DFT results

When Pt$_{2}$NiZn intermetallic (space group Pmmm, orthorhombic) (ferromagnetic) is calculated with LDA (remark: doubtful: it includes the strain energy of another functional's geometry), the formation energy per atom is -0.28 eV atom⁻¹.
When K$_{3}$BS$_{3}$ (space group P2$_{1}$/c, monoclinic) is calculated with r2SCAN+rVV10, the V$_{zz}$ at the B nucleus is 2.31 ×10²¹ V/m², the η of the EFG at B is 0.07, the B quadrupolar coupling constant C$_{Q}$ (absolute value) is 2.26 MHz and the highest ν$_{NQR}$(B) is 1.13 MHz.
We ran r²SCAN on the palladium platinum gallium antimonide Pd$_{2}$Pt$_{7}$GaSb$_{2}$ (space group Cmmm, orthorhombic) and found that its intraband plasma frequency is 3.54 eV, its rms electron group velocity at E$_{F}$ is 3.26 ×10⁵ m/s, its product of resistivity and mean free path is 15.3 ×10⁻¹⁶ Ω m², its smallest intraband plasma frequency is 2.47 eV, its largest principal plasma frequency is 4.18 eV and its electrical resistivity times electron mean free path (ρ·λ) for transport along the best axis is 12.1 ×10⁻¹⁶ Ω m².
We ran r2SCAN+U on the potassium cobalt fluoride K$_{3}$Co$_{2}$F$_{7}$ (space group C2, monoclinic) and found that its magnetization M is 0.00 μ_B/atom.
When the (100) surface of Sc2Mn2Ga2C (space group C2/m) (4.3 Å film) is calculated with GGA-PBEsol, the workfunction is 3.90 eV.
Measurements on CaBePO4F (P21/c) find a density of 2.94 g/cm³ (herderite, X-ray). When CaBePO$_{4}$F (space group P2$_{1}$/c, monoclinic) is calculated with r²SCAN, the modulus of rigidity (G) is 56.1 GPa, the modulus of elasticity is 141 GPa, the lateral contraction ratio ν is 0.25, the mass density is 3.06 g/cm^3, the K is 92.0 GPa and the A^U is 0.41.
When PoGa$_{2}$S$_{4}$ (space group I4/m, tetragonal) (+2.4% isotropic strain within the (001) plane) is calculated with GGA-PBEsol, the static ε$_{r}$ is 13.1.
We ran r2SCAN+U on MgMn2GaO6 (space group P1) (at 300 K) and found that its a-axis lattice thermal conductivity is 11 W m-1 K-1, its lattice thermal conductivity along the b axis is 11 W m-1 K-1 and its κ$_{L}$,c is 12 W m-1 K-1.